Q: What does r²SCAN+U and HSE06 give for NaMoF6 (space group C2/m) (remark: has imaginary modes)?
A: The highest polar LO phonon frequency is 729 cm^-1.

Task: estimate the r²SCAN+U and HSE06 result for CrSbF4 (space group Pmn21).
Answer: highest polar LO phonon frequency 640 cm^-1

Q: What does r²SCAN and r²SCAN+rVV10 give for Ba(AsF6)2 (space group P1)?
A: The highest polar LO phonon frequency is 784 cm^-1.

Task: estimate the r²SCAN+U and HSE06 result for CaMnTeO6 (space group P312).
Answer: highest polar LO phonon frequency 740 cm^-1

Task: estimate the r²SCAN+U and HSE06 result for NaNiF3 (space group Pnma).
Answer: highest polar LO phonon frequency 537 cm^-1

Q: What does r2SCAN give for bixbyite Dy2O3?
A: The highest polar LO phonon frequency is 606 cm^-1.

Task: estimate the r2SCAN result for Ca2La2MgTi3O12 (space group P1).
Answer: highest polar LO phonon frequency 774 cm^-1

Task: estimate the r²SCAN+U and HSE06 result for YWO4 (space group C2).
Answer: highest polar LO phonon frequency 857 cm^-1

Task: estimate the r2SCAN result for Ba3Sc2F12 (space group P4/mbm).
Answer: highest polar LO phonon frequency 533 cm^-1

Task: estimate the r²SCAN and r²SCAN+rVV10 result for Mg5TeSe4 (space group I-4m2).
Answer: highest polar LO phonon frequency 334 cm^-1

Task: estimate the r²SCAN and r²SCAN+rVV10 result for Tl2HgSnSe4 (space group I-42m).
Answer: highest polar LO phonon frequency 248 cm^-1

Q: What does r2SCAN give for B-Ta2O5 (space group C2/c)?
A: The highest polar LO phonon frequency is 986 cm^-1.

Task: estimate the r²SCAN+U and HSE06 result for RbMnF4·H2O (space group C2/c).
Answer: highest polar LO phonon frequency 3621 cm^-1

Task: estimate the r²SCAN and r²SCAN+rVV10 result for HfZr2Se6 (space group P-3m1).
Answer: highest polar LO phonon frequency 266 cm^-1

Q: What does r²SCAN and r²SCAN+rVV10 give for Sr5As3H (space group P63/mcm)?
A: The highest polar LO phonon frequency is 663 cm^-1.

Q: What does r2SCAN give for Cs2Li2GeO4 (space group P-1)?
A: The highest polar LO phonon frequency is 775 cm^-1.

Task: estimate the r²SCAN and r²SCAN+rVV10 result for Ag2SnSeS2 (space group Cmc21).
Answer: highest polar LO phonon frequency 381 cm^-1

Task: estimate the r2SCAN result for Y3SbO7 (space group Cmcm).
Answer: highest polar LO phonon frequency 772 cm^-1

Task: estimate the r²SCAN and r²SCAN+rVV10 result for Sc2GeSe4 (space group Fd-3m).
Answer: highest polar LO phonon frequency 284 cm^-1

Task: estimate the r²SCAN and r²SCAN+rVV10 result for AgCd2InSe4 (space group I-42m).
Answer: highest polar LO phonon frequency 224 cm^-1

Q: What does r²SCAN and r²SCAN+rVV10 give for Y2MgSe4 spinel?
A: The highest polar LO phonon frequency is 292 cm^-1.

Task: estimate the r²SCAN and r²SCAN+rVV10 result for chalcopyrite LiAlTe2.
Answer: highest polar LO phonon frequency 359 cm^-1

Q: What does r²SCAN and r²SCAN+rVV10 give for orthorhombic antiperovskite Sr3SiO?
A: The highest polar LO phonon frequency is 374 cm^-1.

Q: What does r²SCAN+U and HSE06 give for BaLaBiNiO6 (space group P1)?
A: The highest polar LO phonon frequency is 612 cm^-1.

Q: What does r2SCAN give for TbNbO4 (space group C2/c)?
A: The highest polar LO phonon frequency is 843 cm^-1.

Q: What does r2SCAN give for La2Ag2O2TeSe (space group P4mm)?
A: The highest polar LO phonon frequency is 510 cm^-1.

Task: estimate the r²SCAN and r²SCAN+rVV10 result for KYS2 (space group R-3m).
Answer: highest polar LO phonon frequency 323 cm^-1

Task: estimate the r2SCAN result for Zn4SiS6 (space group Cc).
Answer: highest polar LO phonon frequency 604 cm^-1

Q: What does r2SCAN give for HgBeSe2 (space group P-4m2)?
A: The highest polar LO phonon frequency is 503 cm^-1.

Q: What does r2SCAN give for LaNbO3(TeO3) (space group P-1)?
A: The highest polar LO phonon frequency is 946 cm^-1.

Experimentally, PbSe (Fm-3m) has a zone-centre LO phonon of 133 cm⁻¹ (NaCl type, 300 K).
Q: What does r²SCAN and r²SCAN+rVV10 give for rocksalt PbSe (space group Fm-3m)?
A: The highest polar LO phonon frequency is 148 cm^-1.

Task: estimate the r2SCAN result for Zr2RuPtBi2 (space group I-42d).
Answer: highest polar LO phonon frequency 230 cm^-1